compound & symmetry & system & method & remark & formation energy with the Fermi level at midgap [eV] \\
\hline
SrSbS2F & P-1 & La on Sr's site, site 2i at 0.27 0.02 0.89, in the growth that favours it most & r²SCAN+rVV10 with HSE06 band edges & further charges may be stable & -0.82 \\
Sr2ZnO3 & Pnma & Al on Zn's site, in the growth that favours it most & r²SCAN with HSE06 band edges & - & -0.12 \\
pyrite-type SnO2 & Pa-3 & N on O's site, in the growth that favours it most & r²SCAN with HSE06 band edges & further charges may be stable & 2.44 \\
Mg2HgZnS4 & I-42m, no. 121 & vacancy on the S sublattice (V_S), growth conditions most conducive to defect formation & r²SCAN with HSE06 band edges & further charges may be stable & 2.15 \\
AgMg2GaS4 & I-42m, no. 121 & Mg on the Ga site (Mg_Ga), growth conditions most conducive to defect formation & r²SCAN with HSE06 band edges & further charges may be stable & 0.39 \\
TmPtSb & F-43m & Sn on Sb's site, in the growth that favours it most & r²SCAN with HSE06 band edges & Its formation energy is below zero at every Fermi level, so either the crystal takes up this defect in bulk, or a competing phase that would limit it isn't listed & -0.47 \\
GaAl3P4 & P-43m, no. 215 & Mg incorporated on the Ga sublattice (Mg_Ga), growth conditions most conducive to defect formation & r²SCAN with HSE06 band edges & - & 0.62 \\
cuprous aluminum chloride & P-42c, no. 112 & Ni incorporated on the Cu sublattice (Ni_Cu), growth conditions most conducive to defect formation & r²SCAN with HSE06 band edges & - & 1.44 \\